Mg7Ga (space group P-6m2)
functional: DFT-r2SCAN
unit-cell volume (Z = 1): 171.3 Å³
volume per atom: 21.41 Å³

MoIrGe (space group Imma)
functional: HISS
volume of the conventional unit cell (12 atoms): 173.9 Å³

YAg16Ga15Te8S24 (space group P1)
functional: r2SCANh
volume of the unit cell: 1523 Å³
number of atoms in the cell: 64

NbSiC2 (space group P3m1)
functional: DFT-PBEsol
unit-cell volume (Z = 3): 145.1 Å³

VTa3CN3 (space group P3m1)
functional: DFT-r2SCAN
unit cell volume (Z = 1): 83.38 Å³

NbRh3B (space group Pm-3m)
functional: DFT-PBEsol
conventional cell volume: 66.56 Å³
number of atoms in the cell: 5

ordered Sc2CS0.5Te0.5 (space group Amm2)
functional: DFT-r2SCAN
unit cell volume (16 atoms): 267.8 Å³
volume per atom: 16.74 Å³

NiAs-type PtSn (space group P63/mmc)
functional: optB88-vdW
volume of the conventional unit cell (Z = 2): 86.35 Å³

Fe10BeSi6 (space group P-31m)
functional: DFT-r2SCAN
unit-cell volume: 186.5 Å³
number of atoms in the cell: 17
volume per atom: 10.97 Å³

W2Mn3Si (space group P6_3/mmc)
functional: DFT-r2SCAN
cell volume V (Z = 2): 152.3 Å³
volume per atom: 12.69 Å³

YZr2N3 (space group P4/mmm)
functional: DFT-r2SCAN
unit cell volume (24 atoms): 308.2 Å³

CrSbO4 (space group P2_1/c)
functional: r2SCAN+U
volume of the conventional unit cell (Z = 2): 130.3 Å³

tetragonal SiS2 (space group I-42d)
functional: r2SCAN+rVV10
volume of the unit cell (12 atoms): 260.3 Å³

Sn2PtSeS5 (space group Cm)
functional: rVV10
volume of the conventional unit cell (Z = 2): 415.9 Å³
volume per atom: 23.11 Å³

ordered Hf0.5Zr0.5O2 (space group Pc)
functional: MACE-MPA-0 (machine-learned potential)
cell volume: 138.5 Å³
number of atoms in the cell: 12

YInW2O8 (space group P-3m1)
functional: DFT-r2SCAN
volume of the unit cell (Z = 1): 232.4 Å³
volume per atom: 19.36 Å³